Q: What does DFT-HSE06 give for SnGe5S2Te4 [Cm]?
A: The unit cell volume is 632.9 Å³ and the number of atoms in the cell is 24.

Q: What does DFT-PBEsol give for Ti6In6P2N [C2/m]?
A: The unit cell volume is 554.6 Å³, the number of atoms in the cell is 30 and the volume per atom is 18.49 Å³.

Task: estimate the PET-OMAD-S (machine-learned potential) result for BeO [Fm-3m].
Answer: unit cell volume 47.48 Å³ and number of atoms in the cell 8

Task: estimate the DFT-r2SCAN result for NaPtRhO4 [Imma].
Answer: cell volume V 345.2 Å³ and number of formula units Z 4